## tetragonal Be₂GeSiN₄ (No. 82)
GW (G0W0@r²SCAN) results
calculated E_g: 5.41 eV

## Ba2VO2F5 (P-1), holes
HSE06 with spin–orbit coupling results
remark: The holes are so heavy that they may hop rather than move in bands, which the calculation assumes
Seebeck coefficient S at T = 900 K and doping concentration 1e+18 cm⁻³: 803 μV K⁻¹
Seebeck coefficient S at T = 900 K and doping concentration 1e+19 cm⁻³: 605 μV K⁻¹
Seebeck coefficient S at T = 900 K and doping concentration 1e+20 cm⁻³: 406 μV K⁻¹
Seebeck coefficient S at T = 900 K and doping concentration 1e+21 cm⁻³: 205 μV K⁻¹

## triclinic C₂H₇N₃Se₂ (No. 2)
rVV10 results
lowest zone-center optical phonon frequency (negative if imaginary): 35.50 cm^-1

## InAs (110) (F4̄3m)/AgInSe₂ (110) (I4̄2d)
r²SCAN+rVV10 results
remark: not checked against measurements
band offset VBM(InAs) − VBM(AgInSe₂): 0.29 eV
band offset CBM(InAs) − CBM(AgInSe₂): -0.02 eV

## monoclinic Bi₂Se₃ (bismuth(III) selenide) (No. 11), hole carriers
HSE06 with spin–orbit coupling results
Seebeck coefficient S at room temperature and doping concentration 1e+18 cm⁻³: 611 μV K⁻¹
Seebeck coefficient S at room temperature and doping concentration 1e+19 cm⁻³: 413 μV K⁻¹
Seebeck coefficient S at room temperature and doping concentration 1e+20 cm⁻³: 218 μV K⁻¹
Seebeck coefficient S at room temperature and doping concentration 1e+21 cm⁻³: 52 μV K⁻¹

## rhombohedral Nb₄VSn₂ (No. 166)
r2SCAN results
Curie-Weiss temperature θ_CW: 629 K

## Co7Ni2Cu (P3m1), at 4 GPa
PBEsol results
cell parameter a: 2.442 Å
length of lattice vector c: 19.89 Å
volumetric mass density: 9.598 g/cm3
average nearest-neighbor distance ⟨d_NN⟩: 2.408 Å
min. Cu–1NN distance: 2.442 Å
longest Cu–neighbour distance in the first coordination sphere: 2.512 Å

## monoclinic Ba₃Si₂P₄ (No. 15)
r²SCAN+rVV10 and r²SCAN results
Fröhlich polaron constant α of conduction electrons: 1.39
electron polaron binding energy: 31 meV
polaronic electron mass: 0.57 m_0
Fröhlich coupling constant α for holes: 2.06
stabilisation energy of the hole polaron: 48 meV
m* (hole polaron): 1.7 m_0

## tetragonal Bi₂CuO₄ (copper bismuthate) (No. 130)
r2SCAN results
dω/dP of the highest-frequency phonon: 2.5 cm-1/GPa
Grüneisen parameter γ_i of the highest-wavenumber mode: 0.26
lowest mode Grüneisen parameter γ_i, excluding modes below 50 cm-1: -0.18
bulk modulus: 62 GPa

## monoclinic ZrPd₆Au₂ (No. 12), neutral Pd vacancy defect (next to 3 Au and 9 Pd), 36-atom cell, from the pure elements
BEEF-vdW results
remark: doubtful: it includes the strain energy of another functional's geometry
formation energy: 1.07 eV

## C5H4N2O3S2 (P-1), -1.2% biaxial strain in the (001) plane
rVV10 results
remark: doubtful: the cell isn't fully relaxed
harmonic average of the effective mass of holes over crystal directions: 1.791 m_0
strain energy: 0.455 meV per atom
average of the two in-plane principal stresses (tension taken as positive): -0.535 GPa

## rock-salt CrN (Fm-3m)
r²SCAN+U results
volumetric mass density: 6.06 g/cm3
E_compound − E_competing phases: -368 meV per atom
observed: density = 6.1 g/cm³ (NaCl type, X-ray density, X-ray powder diffraction)

## monoclinic RbV₅S₈ (No. 8), at 600 K
r2SCAN results
phonon frequency below which 50% of the heat is carried for a grain size of 100 nm: 67 cm^-1
phonon frequency below which 90% of the heat is carried for a grain size of 100 nm: 170 cm^-1

## tetragonal BaPt₃Si (No. 99)
r2SCAN results
L* value: 78
CIE 1976 a* coordinate: -1
CIELAB b*: 3
chroma C*: 3

## V2Co9Zn (P4/mmm)
r2SCAN results
DOS at E_F: 0.79 per eV per atom

## tetragonal Cu₂BeSiS₄ (No. 121), Be-on-Si antisite defect, in the growth that favours it most
r²SCAN with HSE06 band edges results
formation energy with the Fermi level at midgap: 0.60 eV